Computed values

| formula | space group | functional | result |
|---|---|---|---|
| hexagonal NiFeP | #189 | PBE | volume of the unit cell (Z = 3) 99.09 Å³; volume per atom 11.01 Å³ |
| KHfTi2N4 | R3m | r2SCAN | volume of the unit cell (hexagonal axes) 286.1 Å³; number of atoms in the cell 24; volume per atom 11.92 Å³ |
| TiP-type molybdenum monocarbide | - | vdW-DF-cx | volume of the unit cell 82.72 Å³; number of atoms in the cell 8; volume per atom 10.34 Å³ |
| cubic In4CdZn3Mg4 | #215 | HSE12s | volume of the unit cell (12 atoms) 278.3 Å³ |
| BaSrZrSnO6 | F-43m | MACE-MPA-0 (machine-learned potential) | volume of the unit cell (Z = 4) 585.4 Å³ |
| orthorhombic cadmium silicon arsenide (CdSiAs2) | #43 | PBEsol | volume of the unit cell 760.2 Å³; number of formula units Z 8 |
| monoclinic CoCs3Ge2O7 | #15 | PBE+U | volume of the unit cell (Z = 4) 1091 Å³ |
| RbCeSe2 | R-3m | r²SCAN+rVV10 | volume of the unit cell (hexagonal axes) 394.9 Å³; number of atoms in the cell 12; volume per atom 32.91 Å³ |